Q: What does r2SCAN meta-GGA give for Sc₂Pd₉Zn (space group P4/mmm, no. 123)?
A: The real part ε1 of the complex permittivity for 633 nm light is 15 and the ε″(633 nm) is 20.

Q: What does r2SCAN meta-GGA give for VCrCo (space group P4/nmm)?
A: The real part ε1 of the complex permittivity for 633 nm light is 12 and the ε″(633 nm) is 34.